Task: estimate the LDA result for MgS2Zn [P-4m2].
Answer: conventional cell volume 80.58 Å³ and number of formula units Z 1

Q: What does MACE-MPA-0 (machine-learned potential) give for Ag3Ru5 [Amm2]?
A: The cell volume V is 245.4 Å³ and the number of atoms in the cell is 16.

Q: What does r2SCAN give for HgK2Se [Fm-3m]?
A: The unit cell volume (16 atoms) is 501.6 Å³.

Task: estimate the PBE+D3(BJ) result for ordered In0.625Al0.375P0.5As0.5 [Cm].
Answer: volume of the unit cell 797.2 Å³ and number of atoms in the cell 32